With DFT-HSE06, we obtain for Si on Y's site next to Si on Y's site in cubic Y2O3 [Ia-3] (remark: the host may rearrange around Si_Y–Si_Y(0)) a metastable transition level ε(1+/0) measured from the VBM of 4.20 eV, a metastable transition level ε(1+/0) measured down from the CBM of 1.45 eV, a metastable transition level ε(0/1-) measured from the VBM of 5.10 eV and a metastable transition level ε(0/1-) measured down from the CBM of 0.56 eV. With DFT-r2SCAN, we obtain for the scandium aluminum boride ScAlB4 [Cmmm, orthorhombic] a free-carrier plasma frequency of 4.32 eV, a square root of the mean-square Fermi velocity of 6.93 ×10⁵ m/s, a ρ0λ product of 19.6 ×10⁻¹⁶ Ω m², a min. plasma freq. of 3.33 eV, a plasma frequency along the direction where it is highest of 5.82 eV and a resistivity × MFP along the best axis of 11.4 ×10⁻¹⁶ Ω m². Calculations on the molybdenum aluminum germanide Mo12AlGe3 [Pmmm, orthorhombic] with DFT-r2SCAN yield an Al-site Vzz of -0.02 ×10²¹ V/m². Calculations on the cobalt manganese oxide CoMn2O4 [I4_1/amd, tetragonal] with DFT-r2SCAN yield a magnetization M of 0.7 μB/atom. In the lab, CoMn2O4 (spinel) shows a saturation moment per atom of 0.014 μB (4 K). With r2SCAN+rVV10, we obtain for C14H14N8S4 [P21/c] an average Bader volume of C of 9.3 Å³, an average Bader volume of H of 4.7 Å³, an average Bader volume of N of 14.5 Å³ and an average Bader volume of S of 29.5 Å³. With PBEsol+DMFT, we obtain for Ti4CrC2N3 [R3m] a largest screened d-shell local moment in the paramagnetic phase of 1.872 μ_B and a maximum short-time (τ = 0) d-shell moment of 2.429 μ_B. Calculations on Ba4AgBi [C2/c] with DFT-r2SCAN yield a number of electrons in occupied 6p states per Bi atom of 4.9 and an occupied Bi 6p band centre relative to EF of -2.11 eV. With r2SCAN+rVV10, we obtain for PtSSe/MoSTe bilayer an interlayer adhesion energy of 16.14 meV/Å², a separation between the two sheets of 3.737 Å and a dipole-induced potential step at the interface of 0.115 eV. Calculations on the rubidium potassium silver oxide Rb2KAgO2 [Pnnm, orthorhombic] with r2SCAN with spin–orbit coupling yield a spin splitting of the valence band of 0.00 meV, a k-linear spin-splitting coefficient of the valence band of 0.00 eV Å, a spin-splitting energy ΔE (CB) of 0.00 meV and a SOC-induced spin-splitting parameter α (conduction band) of 0.00 eV Å. Calculations on SrMg2As2(0001) [P-3m1] covered by YPt3(111) [Pm-3m] with r2SCAN+rVV10 yield a closest atomic contact across the interface of 2.46 Å and an interfacial dipole shift of 0.926 eV. Calculations on ErNiP [P63/mmc] with DFT-r2SCAN yield a color coordinate L* of 72, a CIELAB a* of 7, a b* of 16 and a C*ab of 18. Calculations on the magnesium gallium oxide Mg2Ga2O5 [P6_3/mmc, hexagonal] (cell parameters taken from Mg2In2O5) with DFT-PBEsol yield a median of the energy distribution of optical transitions of 6.509 eV. With r2SCAN with spin–orbit coupling, we obtain for valence-band holes in niobium oxide Nb2O3 [C2/c, monoclinic] (remark: The undoped crystal's own electrons and holes change the coefficient by 10 μV/K or more up to 10²¹ per cm³ at 300 K, up to 10²¹ at 600 K and up to 10²¹ at 900 K, and the second set's often at heavier doping and lower temperature too. Those values, of which some even have their sign reversed, hang on the overlap, and on giving electrons and holes the same relaxation time. r2SCAN can close a real gap. HSE06 gives these bands no gap) a thermopower at 900 K for a doping level of 1e+18 cm⁻³ of -1 μV/K, a thermopower at 900 K for a doping level of 1e+19 cm⁻³ of -1 μV/K, a thermopower at 900 K for a doping level of 1e+20 cm⁻³ of -1 μV/K and a thermopower at 900 K for a doping level of 1e+21 cm⁻³ of 3 μV/K. Calculations on the Sr-Mg-Bi compound SrMg5Bi4 [P-3m1, trigonal] with r2SCAN+rVV10 yield a conduction-band density-of-states effective mass of 1.3 m0, a Nc at room temperature of 3.7e+19 cm^-3, a CB1–CB2 separation of 0.43 eV, a mh* of 0.28 m0, an effective hole mass for density of states calculations of 0.48 m0 and an effective valence band density of states (300 K) of 8.3e+18 cm^-3. With DFT-HSE06, we obtain for Cs2OsCl5F [I4mm, tetragonal] a calculated bandgap of 1.9 eV. Calculations on LiMnPuO6 [P-31c] with DFT-r2SCAN yield an electron effective mass m* of 7.60 m0. With DFT-r2SCAN, we obtain for the Ba-Au-Bi compound BaAu10Bi [Pmmm, orthorhombic] a color coordinate L* of 79, a CIELAB a* of 1, a b* of 7 and a C*ab of 7. Calculations on the Au-Sn compound AuSn3 [I4/mmm, tetragonal] with DFT-r2SCAN yield an abs. cross section per particle volume (small sphere in water, 400–700 nm) of 5.7 μm²/μm³ and an abs. cross section per particle volume (small sphere in water, 700–1350 nm) of 1.8 μm²/μm³. Calculations on valence-band holes in RhSbAs [P2_1/c, monoclinic] with HSE06 with spin–orbit coupling yield a (PF/τ)_max (300 K, abs(S) ≥ 100 μV/K) of 27 ×10¹⁰ W/(m K² s). Calculations on the point defect Li_Hg in ordered HgGeAs0.5P1.5 [C2, monoclinic] (in the growth limit that most favours this defect) with r2SCAN with HSE06 band edges yield a charge-state 0 formation energy (EF at the VB maximum) of 0.74 eV and a charge-state -1 formation energy (EF at the VB maximum) of 0.74 eV. Calculations on the copper indium fluoride Cu2InF6 [C2/m, monoclinic] with DFT-r2SCAN (remark: elastically unstable) yield a crystal density of 5.13 g/cm^3. With DFT-HSE06, we obtain for the Li-Ti-Ir compound LiTi2Ir3 [P4/mmm, tetragonal] a lowest Γ-point phonon frequency excluding acoustic modes (imaginary reported as negative) of 101.5 cm⁻¹. Calculations on the cesium chromium oxide Cs3CrO4 [C2, monoclinic] with r2SCAN+U shifted to the HSE06 gap yield a calculated absorption onset energy minus bandgap of 0.11 eV, an absorption threshold for vertical transitions at α = 10 μm⁻¹ of 4.10 eV, a coefficient of direct absorption for 589 nm light of 0.00 per μm and a theoretical maximum power conversion efficiency of a 0.5 μm thick solar cell from direct absorption of 5.2 %. With r2SCAN+rVV10, we obtain for Hf3SiO8 [I-42m, tetragonal] a magnetization M of 0.0 μB/atom. Calculations on the zirconium platinum silicide ZrPtSi [F-43m, cubic] with TASK yield a calculated Eg^dir − Eg (TASK) of 0.84 eV. Calculations on the yttrium lead bismuth oxide YPb2BiO6 [C2/m, monoclinic] with r2SCAN+rVV10 yield an electron effective mass m* of 0.52 m0. With DFT-r2SCAN, we obtain for the Y-Ir-Ga compound Y4Ir3Ga16 [P4/mmm, tetragonal] a volume per atom of 18 Å³ per atom. Calculations on GeVTe6 [C2/m, monoclinic] with r2SCAN+rVV10 yield a compression modulus of 25 GPa. With DFT-PBEsol, we obtain for the yttrium bromide YBr3 [P6_3/m, hexagonal] a crystal density of 4.690 g/cm^3, an average nearest-neighbour interatomic distance of 2.848 Å, a lattice parameter along the a axis of 8.303 Å, a c-axis lattice parameter of 3.898 Å and a mean bond length between the Y site and its 9 nearest neighbours of 3.032 Å. When YBr3 (FeCl3 type, R-3) is measured, the density is 3.95 g/cm³. With r2SCAN with HSE06 band edges, we obtain for the point defect Ge_i in ordered Ge0.5Si0.5S2 [I-4, tetragonal] (in the growth limit that most favours this defect) (remark: further charges may be stable) a charge-state +4 formation energy (EF at the VB maximum) of -1.50 eV, a charge-state +3 formation energy (EF at the VB maximum) of -1.58 eV, a charge-state +2 formation energy (EF at the VB maximum) of -1.65 eV, a charge-state +1 formation energy (EF at the VB maximum) of 0.72 eV, a charge-state 0 formation energy (EF at the VB maximum) of 2.25 eV and a charge-state -1 formation energy (EF at the VB maximum) of 5.07 eV. With r2SCAN+rVV10, we obtain for PbSnTe2 [P4/mmm] a formation energy from the elements of -0.4 eV per atom. Calculations on MgZn3O4 [Cm] with phonons at Γ and the response to a field (r2SCAN+rVV10) yield a relative permittivity εr (static, AMSET input) of 7.9 and an effective PO phonon energy ħω_PO of 73 meV.